Computed values

HgTiNSb (P3m1) was studied in CHGNet 0.3.0 (machine-learned potential), where its unit cell volume equals 96.38 Å³ and its number of formula units Z equals 1. B4Sb3P (#215) was studied in DFT-PBEsol, where its volume of the unit cell (Z = 1) equals 129.0 Å³. Within DFT-r2SCAN, Pt2AgAu (#166) is found to have a conventional cell volume (hexagonal axes) of 194.0 Å³, a number of formula units Z of 3 and a volume per atom of 16.17 Å³. orthorhombic chromium monoboride was studied in DFT-PBEsol, where its volume of the conventional unit cell (Z = 4) equals 65.08 Å³. Ni3Au2In2 (#166) was studied in DFT-PBEsol, where its conventional cell volume (hexagonal axes) equals 323.9 Å³ and its number of formula units Z equals 3. NaAsSeS (#9) was studied in r2SCAN+rVV10, where its unit cell volume (Z = 4) equals 387.7 Å³ and its volume per atom equals 24.23 Å³. Within DFT-r2SCAN, MgZn4Se3Te2 (#160) is found to have a unit-cell volume (hexagonal axes) of 776.3 Å³ and a number of formula units Z of 3. Sr2Pt4SnSb3 (#115) was studied in DFT-r2SCAN, where its cell volume V equals 232.4 Å³, its number of atoms in the cell equals 10 and its volume per atom equals 23.24 Å³.